Simulation summary

Formula, Space group, Case, Functional, Remark, Result
Nd2BC, "C2/m, no. 12", -, r²SCAN+rVV10, 4f levels left out, calculated Eg 0.00 eV
copper molybdenum selenide (CuMoSe4), "P1, no. 1", P1 order with 67% unlike pairs, HSE06, -, calculated Eg 0.00 eV
potassium sodium thorium fluoride (KNaThF6), "P-3, no. 147", at 300 K, r2SCAN, -, frequency ω at which the normalized cumulative κL of 100 nm grains reaches 50% 44 1/cm; frequency ω at which the normalized cumulative κL of 100 nm grains reaches 90% 233 1/cm
intermetallic LaYCu10, "Pmmm, no. 47", -, r2SCAN, -, V/N 15.0 A^3/atom
Hf4CF3, "Pm-3m, no. 221", -, PBEsol, -, D_calc 12.25 g/cc; mean NN distance 2.367 Å; a-axis lattice constant 4.734 Å; mean F-site bond distance (CN = 6) 2.367 Å
intermetallic SrPd2Al5(103) slab, "Immm, no. 71", terminated by Pd over 2 Al, r2SCAN, -, surface energy 1.12 J m⁻²
barium cerium silver chloride (BaCeAg2Cl8), "P-1, no. 2", -, r²SCAN+rVV10, -, hull distance 70 meV atom⁻¹; E_coh 3.83 eV per atom; D_calc 4.07 g/cc
Eu4Sb2O, "I4/mmm, no. 139", +1.6% biaxial strain in the (001) plane, PBEsol, -, net magnetization 4.00 μ_B/atom